* Ba2NiRhSn4 (space group Amm2): r2SCAN mean Bader atomic volume of barium 28.3 Å^3, mean Bader atomic volume of nickel 17.7 Å^3, mean Bader atomic volume of rhodium 23.1 Å^3, mean Bader atomic volume of tin 28.5 Å^3
* Ni21Sn2B6 (space group Fm-3m): r2SCAN mean Bader atomic volume of nickel 10.2 Å^3, mean Bader atomic volume of tin 15.1 Å^3, mean Bader atomic volume of boron 7.2 Å^3
* Cu3Zn4Zr2 (space group Fmmm): r2SCAN mean Bader atomic volume of zirconium 15.2 Å^3, mean Bader atomic volume of copper 13.6 Å^3, mean Bader atomic volume of zinc 15.9 Å^3
* Ir12Mg2Si7 (space group P-6): r2SCAN mean Bader atomic volume of magnesium 6.0 Å^3, mean Bader atomic volume of iridium 19.7 Å^3, mean Bader atomic volume of silicon 8.3 Å^3
* LuNi5 (space group P6/mmm): r2SCAN mean Bader atomic volume of lutetium 13.7 Å^3, mean Bader atomic volume of nickel 12.8 Å^3
* GaLa8Zn2 (space group C2/m): r2SCAN mean Bader atomic volume of lanthanum 31.1 Å^3, mean Bader atomic volume of zinc 29.6 Å^3, mean Bader atomic volume of gallium 36.7 Å^3
* Cs4FeO3 (space group P-1): r2SCAN+U+rVV10 mean Bader atomic volume of cesium 34.1 Å^3, mean Bader atomic volume of iron 16.1 Å^3, mean Bader atomic volume of oxygen 18.1 Å^3
* Cu6Ge2Sr (space group P4/mmm): r2SCAN mean Bader atomic volume of strontium 17.8 Å^3, mean Bader atomic volume of copper 13.2 Å^3, mean Bader atomic volume of germanium 20.7 Å^3